DFT results

Compound	Space group	Case	Theory	Remark	Result	observed
HfSc2C2	No. 71	-	DFT-HSE06	-	DOS within ~0.4 eV of EF 0.209 states/eV per atom	-
InCd2AgS4	No. 8	-	perturbation theory (r²SCAN)	-	AMSET input high-frequency relative permittivity 6.1	-
P63/mmc GaSe(0001) on R-3c Al2O3(0001)	-	-	r²SCAN+rVV10 with HSE06 band edges	-	VBM of GaSe relative to Al2O3 1.81 eV; CBM of GaSe relative to Al2O3 -4.60 eV	-
Al3CuNi4	No. 123	-	DFT-r2SCAN	-	resistivity–mean free path product along the worst axis 10.2 ×10⁻¹⁶ Ω m²	-
Rh2CaSi2	No. 139	-	r²SCAN+SOC	The undoped crystal's own electrons and holes change the coefficient by 10 μV/K or more up to 10²¹ per cm³ at 300 K, up to 10²¹ at 600 K and up to 10²¹ at 900 K, and the second set's often at heavier doping and lower temperature too. Those values hang on the overlap, and on giving electrons and holes the same relaxation time. HSE06 gives these bands no gap	undoped Seebeck coefficient at 300 K 0 μV/K; undoped Seebeck coefficient at 600 K 0 μV/K; undoped Seebeck coefficient at 900 K 0 μV/K	-
BiAlCd2O6	No. 146	-	DFT (LDA)	doubtful: it includes the strain energy of another functional's geometry	formation energy -1.78 eV atom⁻¹	-
cubic strontium difluoride	No. 225	(111) facet	DFT-r2SCAN	-	surface energy 0.44 J/m2	surface energy 0.43 J/m² (single crystal, (111) face, cleavage)
NiNb2S4	No. 58	-	DFT-r2SCAN	-	DOS at EF 0.035 per eV per atom	-
Pt5W	No. 155	-	EAM (force field)	-	C44 27.93 GPa; polycrystalline Poisson's ratio ν (Hill average) 0.411; vL (polycrystal) 3.745 km s⁻¹; polycrystalline transverse sound velocity 1.458 km s⁻¹; θD from the mean sound velocity 196.6 K	-
GaInZnTe2Se2	No. 1	-	r²SCAN+rVV10	-	density of states effective mass for electrons 0.16 m_0; effective density of states at the conduction band edge at 300 K 1.6e+18 per cm³; energy separation to the next conduction band 0.88 eV; mh* 0.61 m_0; effective hole mass for density of states calculations 1.8 m_0; valence band effective density of states Nv at 300 K 6.3e+19 per cm³	-
K4Ni3O6	P1	-	r²SCAN+U	-	ΔE_hull 1 meV/atom; volumetric mass density 3.37 g/cc	-
Sr2I3Cl	C2/m	-	r²SCAN+rVV10	-	nearest-neighbour bond length d(Sr–Cl) 2.96 Å; nearest-neighbour bond length d(Sr–I) 3.26 Å	-
aluminium selenide (Al2Se3)	No. 62	-	DFT-HSE06	-	computed Eg 3.16 eV	Al2Se3 (defect wurtzite, P63mc): band gap 3.1 eV (300 K)
La5Se5S2	No. 12	-	r²SCAN+rVV10	-	unscreened intraband plasma energy 1.78 eV; minimum Drude plasma frequency over polarization directions 0.94 eV; ħω of the lowest plasmon 0.94 eV; above-plasmon transparency window width 0.01 eV; solar absorptance of an opaque sample 78 %; VLT (10 nm film) 81 %	-
AgBiFe2O8	No. 1	-	PBEsol+U	signs depend on the cell's orientation	piezoelectric charge constant (d11) 5.4 pC/N; piezoelectric charge constant (d12) 3.4 pC/N; piezoelectric charge constant (d13) 2.2 pC/N; piezoelectric charge constant (d14) 24.3 pC/N; piezoelectric charge constant (d15) -3.1 pC/N; piezoelectric charge constant (d16) -21.8 pC/N	-
Sn2BaAsN	No. 1	-	DFT-r2SCAN	-	cell volume per atom 32.5 Å³/atom	-